Within r2SCAN, BeSiB₂N₄ (I4̄) is found to have a bulk modulus of 310 GPa.

Within r2SCAN, BaPtN (P4₂/mmc) is found to have a bulk modulus of 101 GPa.

Within PET-OMAD-S (machine-learned potential), LaRh₂P₂ (I4/mmm) is found to have a bulk modulus of 152 GPa.

Within SevenNet-0 (machine-learned potential), CuNi7Sn8 (P-3m1) is found to have a bulk modulus of 103 GPa.

CaAuZn₂Ge (I4mm) was studied in r2SCAN, where its bulk modulus equals 79 GPa.

Within r2SCAN, TiZn₆ (R3̄m) is found to have a bulk modulus of 94 GPa.

Within r2SCAN, BaW₆O₁₂ (R3̄) is found to have a bulk modulus of 123 GPa.

Within rVV10, Sn2Se3 (R-3m) is found to have a bulk modulus of 41 GPa.

RuTlF6 (R-3m) was studied in PBEsol, where its bulk modulus equals 17 GPa.

Mn2Ti3O8 (C2/m) was studied in r2SCAN+U, where its bulk modulus equals 155 GPa.

Cu₄In₃AlSe₈ (P1) was studied in r2SCAN+rVV10, where its bulk modulus equals 67 GPa.

GdScO3 (Ibca) was studied in r2SCAN, where its bulk modulus equals 156 GPa.

Within r2SCAN+rVV10, Al2SbAs (P-4m2) is found to have a bulk modulus of 66 GPa.

Within r2SCAN, Ca9Sb2(BO3)3As (P63/mmc) is found to have a bulk modulus of 68 GPa.

Within r2SCAN+rVV10, Sr₂CuO₂Br₂ (I4/mmm) is found to have a bulk modulus of 45 GPa.

Ta₃AgAu (Cm) was studied in PET-OMAD-S (machine-learned potential), where its bulk modulus equals 182 GPa.

Zr₂AgAu (P4mm) was studied in r2SCAN, where its bulk modulus equals 127 GPa.

Within r2SCAN, Sc₃WMn₈ (P1) is found to have a bulk modulus of 74 GPa.

Within PBEsol, RuCu₂Al₄ (I4/mmm) is found to have a bulk modulus of 140 GPa.

Pd4Tl3 (R-3) was studied in PBEsol, where its bulk modulus equals 110 GPa.

KNa8Ag4 (I4/mmm) was studied in r2SCAN, where its bulk modulus equals 18 GPa.

Within r2SCAN, Ca₄Ni₃C₅ (C2/m) is found to have a bulk modulus of 87 GPa.

TaV2Ru (F-43m) was studied in PET-OMat-S (machine-learned potential), where its bulk modulus equals 216 GPa.

Within r2SCAN, IrPdIn₂ (P4/mmm) is found to have a bulk modulus of 162 GPa.

Within PET-OMat-S (machine-learned potential), CaCu2P (I-4m2) is found to have a bulk modulus of 73 GPa.

Within r2SCAN, CaAgTlIn (P2₁/m) is found to have a bulk modulus of 47 GPa.

HfZrCo (Ima2) was studied in r2SCAN, where its bulk modulus equals 120 GPa.

Within r2SCAN, CoMnSe₂ (P4̄m2) is found to have a bulk modulus of 57 GPa.

Within r2SCAN, InAl₂As₃ (Imm2) is found to have a bulk modulus of 69 GPa.

YSbTe (P4/nmm) was studied in r2SCAN+rVV10, where its bulk modulus equals 67 GPa.

Within r2SCAN, CaCeP2 (I41/amd) is found to have a bulk modulus of 71 GPa.

Ni₅AsTe₂ (I4/mmm) was studied in r2SCAN+rVV10, where its bulk modulus equals 44 GPa.